We ran MS2 on Li2Se4SiZn [I-4] (in the Li2CdSiSe4 lattice) and found that its calculated band gap Eg is 3.03 eV.
When TiPd2Cu [P4/mmm] (double counting: fixed, bands: pbesol, kelvin: 600) is calculated with PBEsol+DMFT at 600 K with a fixed double counting, paramagnetic, the gap in the paramagnetic DMFT spectral function is 0.0 eV, the mass enhancement m*/m from DFT+DMFT is 1.31, the DMFT Sommerfeld coefficient per mole of formula units is 17.8 mJ/(mol K²), the largest dynamically screened local magnetic moment along a single axis in the paramagnetic phase (DMFT) is 0.52 Bohr magnetons and the largest equal-time local moment along one axis in DMFT is 1.67 Bohr magnetons.
When LiSnP [P63mc] is calculated with r2SCAN meta-GGA, the electronic DOS in a window of about ±0.2 eV centered on the Fermi energy is 0.275 states/eV per atom.
We ran r2SCAN meta-GGA on intermetallic BaPd2Ga2Al [Cmcm] and found that its optical dielectric constant (real part, 633 nm) is -4.3 and its imaginary relative permittivity (2nk) at 633 nm is 15.
When intermetallic Pd4Pt3Ga [C2/m] is calculated with r2SCAN meta-GGA, the elastic tensor component C46 is 2.9 GPa.
When a-DyLaO3 deposited on GaN is calculated with dielectric-dependent PBE0 (remark: a learned potential made the glass; 4f levels left out), the calculated insulator band gap is 5.280 eV.
When ordered AlSb0.75As0.25 [P-43m] is calculated with r2SCAN+rVV10, the root-mean-square displacement of Al along one axis at 298 K is 0.100 Å, the root-mean-square displacement of Sb along one axis at 298 K is 0.094 Å and the root-mean-square displacement of As along one axis at 298 K is 0.092 Å.
We ran vdW-DF2 on rutile MnF2 [P42/mnm] and found that its ΔEf is -2.69 eV/atom. In experiments on it, the formation enthalpy is -795 kJ/mol (single crystal, 298 K).